First-principles data

La2CoRu in #11; r²SCAN; C11: 53.1 GPa; C12: 32.9 GPa; C13: 35.5 GPa; C22: 87.5 GPa; C23: 32.9 GPa; C33: 78.1 GPa
V4Zr in #87; PBEsol+DMFT; largest paramagnetic-state d-shell local moment at long times: 0.401 Bohr magnetons; maximum instantaneous local moment of a d shell: 1.964 Bohr magnetons; mass enhancement factor: 1.353
langasite-type La3Ga5SnO14, F substituting for O, Wyckoff position 2d (1/3, 2/3, 0.82); HSE06 (remark: By its imaginary polar vibration the perfect crystal would distort at 0 K, and these numbers are for the undistorted form); E(+1/-1) - E_VBM: 4.46 eV; E_CBM - E(+1/-1): 0.72 eV
Ti2VO5(OH) in P21/c; HSE06; highest V on-site moment magnitude within atom-centered spheres: 1.51 Bohr magnetons
CuHg2BS4 in I-4, Eu on Hg's site, site 2c at 0 0.5 0.25; r2SCAN with HSE06 band edges (remark: further charges may be stable); no. of unpaired electrons for defect charge 0: 7
SiH4 (silicon tetrahydride) in #217; HSE06+BSE; lowest direct exciton binding energy: 1.988 eV; photon energy of the first optically allowed exciton resonance: 6.355 eV; index of refraction at 589 nm (excitons included): 1.728
C12H16NiS8 in #1; HSE06; computed energy band gap: 0.34 eV
YWC2 in #62; r2SCAN + spin-orbit coupling (remark: The undoped crystal's own electrons and holes change the coefficient by 10 μV/K or more up to 10²¹ per cm³ at 300 K, up to 10²¹ at 600 K and up to 10²¹ at 900 K, and the second set's often at heavier doping and lower temperature too. Those values, of which some even have their sign reversed, hang on the overlap, and on giving electrons and holes the same relaxation time. r2SCAN can close a real gap. HSE06 gives these bands no gap); undoped Seebeck coefficient at 300 K in the density-of-states scattering model: 9 μV K⁻¹